Computed values

Calculations on wolframite-type manganese tungstate with SCAN yield a μ$_{spin}$(Mn) of 4.07 Bohr magnetons. Experiment gives MnWO4 (P2/c) an ordered moment of 4.42 μB (for Mn).